First-principles data

tetragonal SrC2 in I4/mmm, electrons | r2SCAN with spin–orbit coupling | peak relaxation-time-normalized power factor at 300 K: 7.3 ×10¹⁰ W/(m K² s) | peak relaxation-time-normalized power factor at 600 K: 20 ×10¹⁰ W/(m K² s) | peak relaxation-time-normalized power factor at 900 K: 37 ×10¹⁰ W/(m K² s)
TaY$_3$O$_7$ in P$\bar{1}$, holes | HSE06 with spin–orbit coupling | peak relaxation-time-normalized power factor at 300 K: 9.3 ×10¹⁰ W/(m K² s) | peak relaxation-time-normalized power factor at 600 K: 13 ×10¹⁰ W/(m K² s) | peak relaxation-time-normalized power factor at 900 K: 15 ×10¹⁰ W/(m K² s)
β-barium orthotitanate, electrons | r2SCAN with spin–orbit coupling | maximum power factor per unit relaxation time (PF/τ) for Seebeck magnitudes ≥ 100 μV/K at 300 K: 7.4 ×10¹⁰ W/(m K² s)
Ge$_3$As$_2$P in C2/m, holes | r2SCAN with spin–orbit coupling (remark: The undoped crystal's own electrons and holes change the coefficient by 10 μV/K or more up to 10¹⁸ per cm³ at 600 K and up to 10¹⁹ at 900 K, and the second set's often at heavier doping and lower temperature too. Those values hang on the gap, and on giving electrons and holes the same relaxation time. r2SCAN usually makes a gap too narrow. HSE06 gives these bands a gap of 0.98 eV) | peak relaxation-time-normalized power factor at 300 K: 7.3 ×10¹⁰ W/(m K² s) | peak relaxation-time-normalized power factor at 600 K: 16 ×10¹⁰ W/(m K² s) | peak relaxation-time-normalized power factor at 900 K: 22 ×10¹⁰ W/(m K² s)